First-principles data

formula; symmetry; system; functional; remark; result
orthorhombic Pb₂Y; Cmcm, No. 63; -; r2SCAN meta-GGA; -; "imaginary part of the interband dielectric function at 0.5 eV 92; imaginary part of the interband dielectric function at 0.75 eV 52; imaginary part of the interband dielectric function at 1 eV 34; imaginary part of the interband dielectric function at 1.25 eV 25; imaginary part of the interband dielectric function at 1.5 eV 23; imaginary part of the interband dielectric function at 2 eV 17"
tetragonal BiAgRb₂Cl₆; I4/m, No. 87; -; r2SCAN+rVV10; -; "main component Vzz of the EFG tensor at Rb -2.98 ×10²¹ V/m²; asymmetry parameter of the electric field gradient at Rb 0.00; magnitude of the Rb quadrupole coupling constant 9.61 MHz; maximum rubidium nuclear quadrupole resonance (NQR) frequency 4.80 MHz; main component Vzz of the EFG tensor at Ag 3.17 ×10²¹ V/m²; asymmetry parameter of the electric field gradient at Ag 0.00"
rhombohedral Sn₅Nb₆Er; R3̄m, No. 166; -; r2SCAN meta-GGA; -; "first-neighbor distance r(Nb–Nb) 2.81 Å; NN Nb–Sn separation 2.90 Å; NN Er–Sn separation 2.97 Å"
tetragonal RuNi₂ScC; P4/mmm, No. 123; -; r2SCAN meta-GGA; -; "color coordinate L* 76; a* value 1; b* coordinate in CIELAB colour space 4; metric chroma C*ab 4"
zinc blende GaSb; -; interstitial He diffusion, charge state 0; HSE06 hybrid DFT; -; migration energy Em for 3D transport 0.55 eV
monoclinic In₃BiS₄; Cc, No. 9; n-type carriers; r2SCAN with spin–orbit coupling; The undoped crystal's own electrons and holes change the coefficient by 10 μV/K or more up to 10¹⁸ per cm³ at 900 K, and the second set's often at heavier doping and lower temperature too. Those values hang on the gap, and on giving electrons and holes the same relaxation time. r2SCAN usually makes a gap too narrow. HSE06 gives these bands a gap of 1.05 eV; "thermopower S with 1e+18 carriers/cm³ at 900 K -426 μV K⁻¹; thermopower S with 1e+19 carriers/cm³ at 900 K -294 μV K⁻¹; thermopower S with 1e+20 carriers/cm³ at 900 K -131 μV K⁻¹"
monoclinic C₁₀H₂₂Br₂N₂; C2/c, No. 15; -; r2SCAN+rVV10; -; "magnitude of the Br quadrupole coupling constant 71.7 MHz; maximum bromine nuclear quadrupole resonance (NQR) frequency 36.1 MHz"
monoclinic Ga₂MnAc₃O₉; C2/m, No. 12; -; r2SCAN+U shifted to the HSE06 gap; -; "static refractive index n(0) 2.10; electronic dielectric constant 4.43; refractive index at 589 nm 2.18; long-wavelength refractive-index anisotropy 0.069; refractive-index anisotropy at 589 nm 0.128; E_onset (direct absorption, α = 1/μm) 2.60 eV"
tetragonal Pt₅Sc₄Sr; P4/mmm, No. 123; -; r2SCAN meta-GGA; -; "Sr 4d PDOS at EF (states/eV/Sr atom) 0.59; Sc 3d PDOS at EF (states/eV/Sc atom) 0.49; Pt 5d PDOS at EF (states/eV/Pt atom) 0.17"
cubic CrSbSe; P2₁3, No. 198; -; r2SCAN meta-GGA; -; "effective DOS Nv (T = 300 K) 8.5e+19 cm⁻³; separation of the two highest valence bands in the VBM spin channel 0.15 eV; magnitude of the VBM offset between spin channels 0.12 eV"
tetragonal Zn₂MgY₃; P4/mmm, No. 123; -; r2SCAN meta-GGA; -; "resistivity–mean free path product along the worst axis 21.2 ×10⁻¹⁶ Ω m²; transport spin polarisation 5 %"
triclinic PaTh₉O₂₀; P1̄, No. 2; -; r2SCAN meta-GGA; -; electron band mass 13.00 m_e
Bi(011̄2) [R3̄m]/SrO₂(001) [I4/mmm] stack; -; -; r2SCAN+rVV10; this method failed a lab check: work of separation; ideal work of separation (W_sep) 0.397 J/m^2
rhombohedral SnSrS₂; R3̄m, No. 166; -; r2SCAN meta-GGA; -; volume 26.5 Å³ per atom
monoclinic As₂S₅; C2/c, No. 15; -; r2SCAN+rVV10; -; "first-neighbor distance r(S–S) 1.98 Å; NN As–S separation 2.25 Å"
orthorhombic AuLiS; Fddd, No. 70; at T = 300 K; r2SCAN meta-GGA; -; "third-order anharmonic force in classically sampled thermal configurations as a percent of the harmonic force 25; percentage contribution of four-phonon processes to the scattering of heat-carrying phonons 22; percentage of lattice thermal conductivity from wave-like tunnelling 12"
monoclinic AlGa₃Ca₂; Cm, No. 8; (010) facet, 9.0 Å thick film; HSEsol; -; electron work function 3.84 eV
Cs3NaPt2(CN)8·3H2O; C2/c; -; r2SCAN+rVV10; -; "calculated minimum direct band gap 2.33 eV; calculated Eg (with SOC) 2.17 eV"
WFeNi2; I4/mmm; -; r2SCAN with spin–orbit coupling; -; "Fe orbital moment for magnetization along the c axis 0.094 μB; Ni orbital moment for magnetization along the c axis 0.011 μB; orbital moment μL of Fe for spins parallel to the a axis 0.039 μB"
orthorhombic KP; P2₁2₁2₁, No. 19; -; r2SCAN with spin–orbit coupling; -; thermoelectric power of the undoped crystal at 900 K with density-of-states scattering -677 μV K⁻¹
orthorhombic InLaO₃; Pnma, No. 62; substitutional Co impurity at the In site, under the most favorable growth conditions for the defect; r2SCAN with HSE06 band edges; -; "formation energy (charge +3, Fermi level at VBM) -1.72 eV; formation energy (charge +1, Fermi level at VBM) -0.75 eV; formation energy (charge 0, Fermi level at VBM) 0.75 eV; formation energy (charge -1, Fermi level at VBM) 2.94 eV; formation energy (charge -2, Fermi level at VBM) 7.35 eV"
trigonal Mn₂ZnO₆; P3̄1m, No. 162; at T = 300 K; r2SCAN+U; -; "phonon frequency below which 50% of the heat is carried 87 cm⁻¹; phonon frequency below which 90% of the heat is carried 231 cm⁻¹"
hexagonal Dy₅Ge₃B; P6₃/mcm, No. 193; -; r2SCAN meta-GGA; -; electronic DOS at the Fermi energy 0.76 per eV per atom
AcPuO5; Immm; -; r2SCAN+U; -; "distance to the convex hull 92 meV atom⁻¹; density 7.32 g/cc"
orthorhombic CaSr₂P₄; Fdd2, No. 43; -; r2SCAN meta-GGA; -; "density 3.22 g/cc; energy above the convex hull of competing phases 15 meV atom⁻¹; cohesion energy 3.89 eV/atom"
Ni₂Si(101) [Pnma]/RbLaSe₂(0001) [R3̄m] stack; -; -; r2SCAN+rVV10; -; "shortest interatomic distance across the interface 3.25 Å; interfacial dipole 2.44 eV"
cubic SnCa₆O₈; Fm3̄m, No. 225; n-type carriers; r2SCAN with spin–orbit coupling; -; "thermopower S with 1e+18 carriers/cm³ at 900 K -526 μV K⁻¹; thermopower S with 1e+19 carriers/cm³ at 900 K -329 μV K⁻¹; thermopower S with 1e+20 carriers/cm³ at 900 K -149 μV K⁻¹"
Mn2Fe; Cm; -; r2SCAN meta-GGA; -; magnetic moment 0.00 μB/atom
rhombohedral Zn₁₇Sr₂; R3̄m, No. 166; -; r2SCAN meta-GGA; -; volume 16.5 Å³ per atom
Pb3ZrTi2O9; Pmm2; -; r2SCAN meta-GGA; signs depend on the cell's orientation; "electronic term of the EO tensor element r51 -1.81 pm/V; electronic term of the EO tensor element r42 -1.64 pm/V; electronic term of the EO tensor element r13 -1.72 pm/V; electronic term of the EO tensor element r23 -1.55 pm/V; electronic term of the EO tensor element r33 0.14 pm/V"
monoclinic HgC₄N₂H₄Br₂; C2/m, No. 12; n-type carriers; HSE06 with spin–orbit coupling; -; "maximum S²σ/τ at 300 K 5.1 ×10¹⁰ W/(m K² s); maximum S²σ/τ at 600 K 11 ×10¹⁰ W/(m K² s); maximum S²σ/τ at 900 K 15 ×10¹⁰ W/(m K² s)"
Si₃N₄(0001) [P6₃/m]/SnSe₂(0001) [P3̄m1] heterointerface; -; -; r2SCAN+rVV10 with HSE06 band edges; -; "valence-band offset (film minus the substrate) -0.34 eV; conduction-band offset (film minus the substrate) 4.18 eV"